Computed values

Compound & Symmetry & Case & Method & Remark & Result \\
\hline
F9H7K2(001) & P1 & - & r2SCAN+rVV10 & - & surface energy 0.19 J/m² \\
La3Nb2N6 & I4/mmm & - & r2SCAN & - & density 6.81 g/cm³; energy above competing phases -213 meV/atom; cohesive energy 6.41 eV/atom; states at Fermi level 0.17 per eV per atom \\
Nb5O9Sr2 & P4/mmm & - & PBE & - & bulk modulus 182 GPa \\
betaII-Li2MnO4Si & - & element: Mn & PBEsol+U+V & - & mean U by linear response 6.44 eV; mean V to the ligands by linear response 0.98 eV; d share of the valence-band top by PBEsol+U+V 21 % \\
garnet-type Ca3In2O12Si3 & - & - & HSE06 & - & calculated least direct gap 5.67 eV \\
CaCd2Ge2 & I4/mmm & - & r2SCAN+rVV10 & - & net magnetic moment 0.00 μB per atom \\
As2GdNi2 & I4/mmm & - & r2SCAN & - & net magnetic moment 0.00 μB per atom \\
C2SiTi & R3m & - & PBE & - & calculated band gap 1.26 eV \\
ordered Ba0.75Sr0.25Sn0.75Si0.25 & Pmn2_1 & - & r2SCAN & - & formation energy -0.72 eV per atom \\
Ti2AlB2 & P-6m2 & - & r2SCAN, quasi-harmonic to first order & - & mean linear thermal expansion at 300 K by r2SCAN 6.5 10⁻⁶/K; mean linear thermal expansion from 300 to 1000 K by r2SCAN 8.0 10⁻⁶/K; mean Grüneisen parameter at 300 K by r2SCAN 1.27 \\
SbAsSSeI2 & Pm & 1 + 1 superlattice & PBE+D3(BJ) & - & density 5.436 g/cm³; mean distance to the nearest neighbour 2.666 Å; lattice constant a 8.521 Å; lattice constant b 3.975 Å; lattice constant c 10.13 Å; β of the conventional cell 90.44 ° \\
alpha-Ti & - & - & PBE & - & lowest optical phonon at the zone centre (negative if imaginary) 131.5 cm⁻¹ \\
Mn2O6Os & C2 & - & r2SCAN & the magnetic order is undecided & largest atomic moment 3.34 μB; magnetisation 0.00 T \\
Cl6CoSn & R3 & - & rev-vdW-DF2 & - & volume 24.0 Å³ per atom \\
Au2Lu & I4/mmm & - & r2SCAN & - & resistivity at 300 K of a square wire 8 nm wide in r2SCAN 22.0 μΩ cm \\
BO4V & I4_1/amd & - & r2SCAN & - & density 4.40 g/cm³; energy above competing phases 157 meV/atom; cohesive energy 6.05 eV/atom \\
RuSiV & F-43m & - & PBEsol & - & lowest optical phonon at the zone centre (negative if imaginary) 205.8 cm⁻¹ \\
H2MgRh & P4/mmm & wavelength: 633, thickness: 10 & r2SCAN+rVV10, from the optical spectrum & - & plasma energy of the free electrons 6.13 eV \\
GaY & Cmcm & - & PBEsol & - & phonon-limited resistivity at 300 K along the best direction 36.65 μΩ cm; ratio of the highest to the lowest resistivity by direction 1.82; resistivity at 300 K of a square wire 8 nm wide 46.8 μΩ cm \\
SrCd2As2 & C2/m & - & LDA & - & calculated band gap 0.16 eV \\
A15 SiW3 & - & - & PET-OMAD-S (machine-learned potential) & - & bulk modulus 270 GPa \\
Si4Th3 & P-4m2 & - & PBEsol with the coupling to phonons & - & Sommerfeld coefficient γ 21.30 mJ/(mol K²) \\
monazite-type CrLaO4 & - & - & r2SCAN+U & the magnetic order is undecided & largest atomic moment 0.77 μB; magnetisation 0.14 T; lead of parallel spins over the best other order 2 meV per magnetic atom \\
Ga3HfN4 & P3m1 & - & r2SCAN & - & volume 11.8 Å³ per atom \\
Al4Th3 & Immm & - & r2SCAN & - & largest atomic moment 0.18 μB; magnetisation 0.07 T; size of the spin polarisation at Fermi level 9 %; lead of parallel spins over the best other order 18.4 meV per magnetic atom \\
Cs2PtHg & P-3m1 & - & PBE & - & density 6.43 g/cm³; energy above competing phases -63 meV/atom; cohesive energy 1.99 eV/atom; states at Fermi level 0.32 per eV per atom \\
antiperovskite CInSc3 & Pm-3m & - & PET-OMat-S (machine-learned potential) & without LO-TO splitting & highest zone-center phonon frequency 429 cm⁻¹ \\
Cs2HgHfO4 & P4/mmm & - & r2SCAN & - & density 7.79 g/cm³; cohesive energy 4.49 eV/atom \\
F6SnTl2 & P-3m1 & - & r2SCAN+rVV10 & - & net magnetic moment 0.00 μB per atom \\
NNbV & P4/nmm & ISPIN = 1 & r2SCAN & - & shear modulus 153 GPa; Young's modulus 388 GPa \\
Tl2Cu2SnS4 & Ibam & - & PBE & - & net magnetic moment 0.00 μB per atom \\
cubic antiperovskite IK3O & - & - & PBEsol & - & lowest optical phonon at the zone centre (negative if imaginary) 67.53 cm⁻¹; mean lattice thermal conductivity at 300 K 0.729 W/(m K); mean lattice thermal conductivity at 300 K with a single isotope of each element 0.731 W/(m K) \\